Computed values

Formula & Symmetry & System & Functional & Frequency at 50% cumulative lattice thermal conductivity [cm⁻¹] & Frequency at 90% cumulative lattice thermal conductivity [cm⁻¹] \\
\hline
Sr3Ga2As4 & C2/c & at 300 K & r2SCAN+rVV10 & 37 & 105 \\
Sr₂Bi₂O₅ & Pnma, No. 62 & for T = 600 K & r²SCAN & 36 & 118 \\
Zn₃Al₂Te₆ & R3, No. 146 & for T = 300 K & r2SCAN+rVV10 & 28 & 65 \\
CrP₂O₈ & C2/c, No. 15 & for T = 300 K & r²SCAN & 89 & 257 \\
LiP & P21/c & at 300 K & r²SCAN & 68 & 151 \\
In₂(HPO₃)₃ & P6₃/m, No. 176 & for T = 300 K & r²SCAN & 41 & 76 \\
Ba3MgPt2O9 & P63/mmc & at 600 K & r²SCAN & 49 & 133 \\
monoclinic EuI₂ & - & for T = 300 K & r2SCAN+rVV10 & 22 & 77 \\
K2Y4Cu4Se9 & C2/m & at 300 K & r²SCAN & 35 & 103 \\
ZrAs₂O₇ & C2/c, No. 15 & for T = 300 K & r²SCAN & 56 & 200 \\
AlPS₄ & P4̄2c, No. 112 & for T = 300 K & r2SCAN+rVV10 & 191 & 325 \\
Li₃OBr antiperovskite & - & for T = 300 K & r²SCAN & 71 & 337 \\
BaCaMgAs₂ & Cmc2₁, No. 36 & for T = 300 K & r2SCAN+rVV10 & 44 & 128 \\
VO(AsO₄) & P2₁/c, No. 14 & for T = 300 K & r2SCAN+rVV10 & 70 & 231 \\
SrCaZnP₂ & Cmc2₁, No. 36 & for T = 300 K & r²SCAN & 52 & 130 \\
Mg8B5N10I & Imma & at 300 K & r²SCAN & 80 & 259 \\